DFT results

Crystal & Symmetry & Theory & Distance to the next valence band [eV] \\
\hline
Ba2Sc2O5 & Ima2 & r2SCAN & 0.02 \\
WCa2O5 & C2 & r2SCAN & 0.27 \\
CdGa4Sb4S & R3m & r2SCAN+rVV10 & 0.00 \\
SrFrAsO4 & P2_1/m & r2SCAN & 0.00 \\
KScCr2O8 & P-3m1 & r2SCAN & 0.09 \\
Hg2GeS4 & I-42m & r2SCAN+rVV10 & 0.00 \\
H3O4SCl & Pnma & r2SCAN+rVV10 & 0.00 \\
BiYO4 & C2/c & r2SCAN & 0.15 \\
AgK2Rb3Br6 & C2/m & r2SCAN+rVV10 & 0.00 \\
CeBa6O8 & Fm-3m & r2SCAN & 0.00 \\
tribarium tungstate & Fm-3m & r2SCAN & 0.00 \\
Al2CTe & I-42d & r2SCAN & 0.00 \\